| crystal | symmetry | functional | result |
|---|---|---|---|
| NbZn2Ga | P4/mmm | PET-OMat-S (machine-learned potential) | G_Hill 74.01 GPa; modulus of elasticity (Hill average) 184.4 GPa; C11 214.5 GPa; C12 81.77 GPa; C13 75.21 GPa; C33 196.0 GPa |
| Fe2ZrSn2 | I4/mmm | PET-OMat-S (machine-learned potential) | G_Hill 31.60 GPa; modulus of elasticity (Hill average) 86.21 GPa; C11 123.8 GPa; C12 103.0 GPa; C13 88.96 GPa; C33 141.8 GPa |
| YAgSe2 | P-421m | PET-MAD-S 1.6 (machine-learned potential) | G_Hill 28.65 GPa; modulus of elasticity (Hill average) 73.31 GPa; C11 89.94 GPa; C12 39.21 GPa; C13 39.84 GPa; C33 80.96 GPa |
| Ra2ZnBi2 | Ibam | PET-MAD-S 1.6 (machine-learned potential) | G_Hill 15.18 GPa; modulus of elasticity (Hill average) 39.31 GPa; νH 0.295; longitudinal sound speed in the polycrystalline material 2.606 km/s; transverse sound velocity vt of the polycrystalline aggregate 1.406 km/s; θD from elastic constants 136.1 K |